Simulation summary

When BaCdNiF6 (P-31c) is calculated with r2SCAN+U, the calculated Eg (direct) is 4.71 eV.

When Rb₃MgHg₂F₉ (P3̄m1) is calculated with HSE06, the calculated Eg (direct) is 3.91 eV, the calculated band gap with SOC is 3.71 eV and the calculated lowest direct energy gap with spin–orbit effects is 3.79 eV.

We ran HSE06 on CoIrAs₆ (C2/m) and found that its calculated Eg (direct) is 0.34 eV, its calculated band gap with SOC is 0.36 eV and its calculated lowest direct energy gap with spin–orbit effects is 0.36 eV.

We ran HSE06 on K₂ThTeO₆ (Fm3̄m) and found that its calculated Eg (direct) is 5.09 eV, its calculated band gap with SOC is 5.07 eV and its calculated lowest direct energy gap with spin–orbit effects is 5.10 eV.

We ran HSE06 on Sc₂MoO₆ (P321) and found that its calculated Eg (direct) is 3.78 eV.

When CaMgNiF₆ (P3̄1c) is calculated with HSE06, the calculated Eg (direct) is 6.65 eV.

We ran HSE06 on MgReN₃ (P2₁) and found that its calculated Eg (direct) is 2.77 eV.

When gamma-InSe (R3m) is calculated with PBEsol, the calculated Eg (direct) is 0.37 eV. Experiment gives it a smallest direct gap of 1.35 eV (rhombohedral).